With HSE06 hybrid DFT, we obtain for rhombohedral Lu2TeS (R-3m, rhombohedral) (remark: without LO-TO splitting) a highest phonon wavenumber at q = 0 (without LO–TO splitting) of 315 1/cm.
Calculations on Sc3Ga3Al2 (Cmcm) with r2SCAN meta-GGA yield a bulk modulus B of 89 GPa.